Computed values

Within r2SCAN+rVV10, a (0001)-oriented rhombohedral YAgTeS surface (R3̄m) (top layer Ag, then Te) is found to have a specific surface energy of 0.60 J/m². orthorhombic DyAgZrS₄ (Imma) was studied in r2SCAN, where its effective hole mass parallel to a equals 0.28 m0, its hole effective mass along the c axis equals 0.80 m0 and its effective mass of holes in the b direction equals 2.2 m0. CaNiSi (P213) was studied in r2SCAN, where its electric field gradient V_zz at Ca equals -0.24 ×10²¹ V/m², its (V_xx − V_yy)/V_zz at the Ca site equals 0.00, its magnitude of the Ca quadrupole coupling constant equals 0.232 MHz, its highest Ca NQR frequency equals 0.050 MHz, its electric field gradient V_zz at Ni equals 0.40 ×10²¹ V/m² and its (V_xx − V_yy)/V_zz at the Ni site equals 0.00. orthorhombic CsDy₂CuS₄ (Cmcm) was studied in r2SCAN, where its energy separation between the two highest valence bands equals 0.00 eV. Within r2SCAN, rhombohedral NaSr₃BiO₆ (R3̄c) is found to have a bulk-to-shear modulus ratio of 1.77, a speed of sound (longitudinal) of 5.10 km s⁻¹, a v_t of 2.89 km s⁻¹, a mean acoustic wave velocity of 3.22 km s⁻¹, a Θ_D of 386 K and a minimum phonon thermal conductivity of 0.98 W/mK. Ca vacancy in SrCaF4 (R-3m) (in the growth that favours it most) was studied in r2SCAN with HSE06 band edges (remark: further charges may be stable), where its formation energy at the VBM for charge state 0 equals 4.26 eV, its formation energy at the VBM for charge state -1 equals 4.45 eV and its formation energy at the VBM for charge state -2 equals 7.99 eV. Within r2SCAN+rVV10 with HSE06 band edges, a B_Si center in pyrophyllite dehydroxylate (Al₂Si₄O₁₁) (Wyckoff position 2i (0.23, 0.51, 0.7), at the chemical potential limit that most favours the defect) (remark: further charges may be stable) is found to have a formation energy at the VBM for charge state 0 of 1.14 eV and a formation energy at the VBM for charge state -1 of 3.26 eV. Within HSE12s, tetragonal Mg₂Y₂ZnAu₃ (I4mm) is found to have an average DOS within approximately ±0.2 eV of the Fermi level of 0.404 states/eV per atom. Within r2SCAN, rhombohedral Cs₂RbAlF₆ (R3̄) (in the unit cell of Cs₂RbRhF₆) is found to have a min. optical phonon freq. at Γ (imag. as negative) of 53.04 cm⁻¹, a relative permittivity ε_r (electronic contribution, averaged over directions) of 2.107, a static refractive index n(0) averaged over directions of 1.451 and a n_e − n_o of 0.000. trigonal SrCaCu₂Ga₂ (P3̄m1) was studied in r2SCAN, where its elastic shear modulus equals 18.6 GPa, its tensile modulus equals 49.7 GPa, its Poisson's ratio (μ) equals 0.34, its volumetric mass density equals 4.96 g/cm3, its bulk modulus under hydrostatic loading equals 44.8 GPa and its elastic anisotropy (universal index) equals 1.3. Within r2SCAN+rVV10 with HSE06 band edges, cubic BaO(100) covered by orthorhombic BaSiN₂(010) is found to have a band offset VBM(BaSiN₂) − VBM(BaO) of 0.911 eV and a band offset CBM(BaSiN₂) − CBM(BaO) of 1.82 eV. A V_P center in monoclinic Cd₂Si₂AsP₃ (C2) (multiplicity 4, Wyckoff letter c, fractional position 0.25, 0.24, 0.3) was studied in DD-RSH-CAM (remark: further charges may be stable), where its (3+/1+) defect level above the top of the valence band equals 0.14 eV, its (3+/1+) defect level below the bottom of the conduction band equals 1.79 eV, its (1+/0) defect level above the top of the valence band equals 0.86 eV, its (1+/0) defect level below the bottom of the conduction band equals 1.08 eV, its (0/1-) defect level above the top of the valence band equals 0.97 eV and its (0/1-) defect level below the bottom of the conduction band equals 0.96 eV.